DFT results

Q: What does hybrid DFT (HSE06) give for MgPdRh2O6 [Cmmm]?
A: The magnitude of the largest Rh magnetic moment within atomic spheres is 0.48 Bohr magnetons, the magnitude of the largest Pd magnetic moment within atomic spheres is 0.19 Bohr magnetons and the magnitude of the largest O magnetic moment within atomic spheres is 0.11 Bohr magnetons.

Task: estimate the hybrid DFT (HSE06) result for Mg<sub>14</sub>ZnCrO<sub>16</sub> (magnesium zinc chromium oxide) [Pmmm].
Answer: magnitude of the largest Cr magnetic moment within atomic spheres 3.17 Bohr magnetons

Q: What does hybrid DFT (HSE06) give for C24H28Co2 [P-1]?
A: The magnitude of the largest Co magnetic moment within atomic spheres is 0.85 Bohr magnetons.

Q: What does hybrid DFT (HSE06) give for MnInF<sub>5</sub> (manganese indium fluoride) [Immm]?
A: The magnitude of the largest Mn magnetic moment within atomic spheres is 4.12 Bohr magnetons.